With PBEsol, we obtain for ordered Zr<sub>0.5</sub>Ti<sub>0.5</sub>NiSi (P-4m2) an elastic stiffness coefficient c<sub>33</sub> of 285.6 GPa, an elastic stiffness coefficient c<sub>44</sub> of 90.96 GPa, a ν (Hill average) of 0.262, an aggregate compressional wave velocity V<sub>P</sub> of 7.053 km/s, an isotropic aggregate V<sub>S</sub> of 4.005 km/s and a Debye temperature from elastic constants of 537.6 K.
In experiments on NiO (Fm-3m), the C44 is 105 GPa (NaCl-type, 296 K). With PBE0, we obtain for cubic NiO an elastic stiffness coefficient c<sub>33</sub> of 391 GPa, an elastic stiffness coefficient c<sub>44</sub> of 93.3 GPa and an elastic stiffness coefficient c<sub>66</sub> of 93.3 GPa.
With MS2, we obtain for xenotime TbPO<sub>4</sub> an elastic stiffness coefficient c<sub>33</sub> of 372 GPa, an elastic stiffness coefficient c<sub>44</sub> of 70.1 GPa and an elastic stiffness coefficient c<sub>66</sub> of 16.5 GPa.
With HSEsol, we obtain for rock-salt CaSe an elastic stiffness coefficient c<sub>33</sub> of 121 GPa, an elastic stiffness coefficient c<sub>44</sub> of 29.4 GPa and an elastic stiffness coefficient c<sub>66</sub> of 29.4 GPa.
With PBEsol, we obtain for Au1 Cu4 (I4/m) an elastic stiffness coefficient c<sub>33</sub> of 201.6 GPa, an elastic stiffness coefficient c<sub>44</sub> of 75.83 GPa, a ν (Hill average) of 0.370, an aggregate compressional wave velocity V<sub>P</sub> of 4.431 km/s, an isotropic aggregate V<sub>S</sub> of 2.014 km/s and a Debye temperature from elastic constants of 290.9 K.
Calculations on CaSnO3 (Pnma) with optB86b-vdW yield an elastic stiffness coefficient c<sub>33</sub> of 241 GPa, an elastic stiffness coefficient c<sub>44</sub> of 71.3 GPa and an elastic stiffness coefficient c<sub>66</sub> of 90.7 GPa.
With HSE06, we obtain for Cu1 In5 Y1 (P4/mmm) an elastic stiffness coefficient c<sub>33</sub> of 84.09 GPa, an elastic stiffness coefficient c<sub>44</sub> of 17.14 GPa, a ν (Hill average) of 0.338, an aggregate compressional wave velocity V<sub>P</sub> of 3.477 km/s, an isotropic aggregate V<sub>S</sub> of 1.721 km/s and a Debye temperature from elastic constants of 201.2 K.
With PBEsol, we obtain for Mo1 Pt7 (P-6m2) an elastic stiffness coefficient c<sub>33</sub> of 420.1 GPa, an elastic stiffness coefficient c<sub>44</sub> of 52.30 GPa, a ν (Hill average) of 0.375, an aggregate compressional wave velocity V<sub>P</sub> of 4.441 km/s, an isotropic aggregate V<sub>S</sub> of 1.987 km/s and a Debye temperature from elastic constants of 270.3 K.